According to DFT (r2SCAN), orthorhombic Co$_{11}$TiZr [Imm2] has an average Zr Bader charge of 1.66 e, an average Ti Bader charge of 1.35 e and an average Co Bader charge of -0.27 e.

At the HSE06 + spin-orbit coupling level, mobile electrons in triclinic Zn$_{2}$(HPO$_{3}$)$_{2}$·5H$_{2}$O [P$\bar{1}$] shows a 600 K Seebeck coefficient when doped to 1e+18 carriers per cubic centimeter of -591 μV/K, a 600 K Seebeck coefficient when doped to 1e+19 carriers per cubic centimeter of -394 μV/K, a 600 K Seebeck coefficient when doped to 1e+20 carriers per cubic centimeter of -206 μV/K and a 600 K Seebeck coefficient when doped to 1e+21 carriers per cubic centimeter of -52 μV/K.